DFT results

| formula | symmetry | system | functional | remark | result |
|---|---|---|---|---|---|
| barium yttrium oxide (BaY2O4) | Pnma | yttrium self-interstitial | DD-RSH-CAM | further charges may be stable | (3+/2+) thermodynamic transition level above the valence band edge 5.33 eV; (3+/2+) thermodynamic transition level below the conduction band edge 0.83 eV; (2+/1+) thermodynamic transition level above the valence band edge 5.47 eV; (2+/1+) thermodynamic transition level below the conduction band edge 0.69 eV |
| skutterudite Co2Ge3S3 | - | sulfur-site chlorine, 18f site at (0.05, 0.45, 0.1) | r2SCAN with HSE06 band edges | further charges may be stable | (1+/0) thermodynamic transition level above the valence band edge 1.14 eV; (1+/0) thermodynamic transition level below the conduction band edge 0.05 eV |
| ilmenite-type zinc metatitanate | R-3 | oxygen-site nitrogen | DFT-HSE06 | further charges may be stable | (3+/1+) thermodynamic transition level above the valence band edge 1.83 eV; (3+/1+) thermodynamic transition level below the conduction band edge 3.05 eV; (1+/1−) thermodynamic transition level above the valence band edge 1.85 eV; (1+/1−) thermodynamic transition level below the conduction band edge 3.03 eV |
| Cu2 Mg1 S3 Se1 Si1 | Cm | sulfur vacancy, crystallographic site 2a located at 0.89, 0, 0.73 | DD-RSH-CAM | - | (2+/0) thermodynamic transition level above the valence band edge 0.84 eV; (2+/0) thermodynamic transition level below the conduction band edge 2.53 eV; (0/1−) thermodynamic transition level above the valence band edge 2.72 eV; (0/1−) thermodynamic transition level below the conduction band edge 0.65 eV; (1−/2−) thermodynamic transition level above the valence band edge 2.86 eV; (1−/2−) thermodynamic transition level below the conduction band edge 0.51 eV |
| α-alumina | - | aluminum-site carbon complexed with oxygen-site carbon | DFT-r2SCAN | the host may rearrange around C_Al–C_O(+7); C_Al–C_O(+7) may not be converged; C_Al–C_O(+5) may not be converged; the host may rearrange around C_Al–C_O(+5); a level of C_Al–C_O may be missing | (7+/5+) thermodynamic transition level above the valence band edge -0.95 eV |
| Ag1 B1 Se2 | I-42d | hydrogen at an interstitial site | r2SCAN with HSE06 band edges | - | (1+/1−) thermodynamic transition level above the valence band edge 0.67 eV; (1+/1−) thermodynamic transition level below the conduction band edge 1.95 eV |
| Cd4 Se3 Te1 | R3m | tellurium-site fluorine | DD-RSH-CAM | - | (1+/0) thermodynamic transition level above the valence band edge 1.30 eV; (1+/0) thermodynamic transition level below the conduction band edge 0.01 eV |
| Hf3 N2 O3 | Cmcm | nitrogen vacancy | DD-RSH-CAM | further charges may be stable | (3+/2+) thermodynamic transition level above the valence band edge 2.09 eV; (3+/2+) thermodynamic transition level below the conduction band edge 3.32 eV; (2+/1+) thermodynamic transition level above the valence band edge 2.58 eV; (2+/1+) thermodynamic transition level below the conduction band edge 2.84 eV; (1+/1−) thermodynamic transition level above the valence band edge 4.55 eV; (1+/1−) thermodynamic transition level below the conduction band edge 0.86 eV |
| ilmenite-type zinc metagermanate | R-3 | zinc vacancy | r2SCAN with HSE06 band edges | further charges may be stable | (2+/1−) thermodynamic transition level above the valence band edge 1.22 eV; (2+/1−) thermodynamic transition level below the conduction band edge 3.20 eV; (1−/2−) thermodynamic transition level above the valence band edge 1.55 eV; (1−/2−) thermodynamic transition level below the conduction band edge 2.87 eV |
| Ca3 O4 Sr1 | Pm-3m | calcium-site iron | DFT-HSE06 | - | (2+/1+) thermodynamic transition level above the valence band edge 0.28 eV; (2+/1+) thermodynamic transition level below the conduction band edge 4.75 eV; (1+/0) thermodynamic transition level above the valence band edge 2.25 eV; (1+/0) thermodynamic transition level below the conduction band edge 2.77 eV; (0/1−) thermodynamic transition level above the valence band edge 4.31 eV; (0/1−) thermodynamic transition level below the conduction band edge 0.71 eV |
| monoclinic gallium oxide | - | oxygen-site carbon complexed with the gallium self-interstitial | DFT-HSE06 | C_O–Ga_i(+7) may not be converged; C_O–Ga_i(+6) may not be converged | (7+/6+) thermodynamic transition level above the valence band edge 1.56 eV; (7+/6+) thermodynamic transition level below the conduction band edge 2.63 eV |
| diselenium pentoxide (Se2O5) | P2_1/c | oxygen vacancy, reduced coordinates (0.21, 0.61, 0.88), position 4e | DD-RSH-CAM | From another starting structure this defect rearranged the whole cell, so a lower form exists, its energies are upper limits, and its levels may be wrong | (0/2−) thermodynamic transition level above the valence band edge 4.35 eV; (0/2−) thermodynamic transition level below the conduction band edge 2.13 eV |